{"formula": "orthorhombic ZrGeTe4", "sg": "Cmc2_1", "xc": "r2SCAN+rVV10", "unit cell volume [Å³]": 721.2, "number of atoms in the cell": 24, "volume per atom [Å³]": 30.05}
{"formula": "CaCu2P2", "sg": "I4/mmm", "xc": "PET-OMat-S (machine-learned potential)", "unit cell volume [Å³]": 157.0, "number of atoms in the cell": 10, "volume per atom [Å³]": 15.70}
{"formula": "Sn4SiGe5", "sg": "R3m", "xc": "PET-OMat-S (machine-learned potential)", "unit cell volume (hexagonal axes) [Å³]": 850.6, "number of atoms in the cell": 30}
{"formula": "orthorhombic Rb4IBr3F4", "sg": "Amm2", "xc": "GGA-PBEsol", "unit cell volume [Å³]": 650.0, "number of atoms in the cell": 24}
{"formula": "AuCuO2", "sg": "R-3m", "xc": "MACE-MPA-0 (machine-learned potential)", "unit cell volume (hexagonal axes) [Å³]": 175.1, "number of formula units Z": 3}
{"formula": "monoclinic Sn2Pb2HgSe5", "sg": "Cm", "xc": "GGA-PBEsol", "unit cell volume [Å³]": 532.5, "number of atoms in the cell": 20}
{"formula": "WMoSi4", "sg": "C2/m", "xc": "SevenNet-0 (machine-learned potential)", "unit cell volume [Å³]": 164.1, "number of formula units Z": 2}
{"formula": "SrRh2B2N", "sg": "I4/mmm", "xc": "optPBE-vdW", "unit cell volume (Z = 2) [Å³]": 154.5}
{"formula": "cubic YBi", "sg": "Pm-3m", "xc": "r²SCAN", "unit cell volume (Z = 1) [Å³]": 58.61}
{"formula": "orthorhombic YbRuO3", "sg": "Pnma", "xc": "MACE-MPA-0 (machine-learned potential)", "unit cell volume [Å³]": 224.2, "number of atoms in the cell": 20}
{"formula": "MgCu4Sn", "sg": "F-43m", "xc": "MACE-MPA-0 (machine-learned potential)", "unit cell volume [Å³]": 357.7, "number of atoms in the cell": 24}
{"formula": "tetragonal GaAlBi2", "sg": "I-42d", "xc": "optB88-vdW", "unit cell volume [Å³]": 539.1, "number of formula units Z": 4}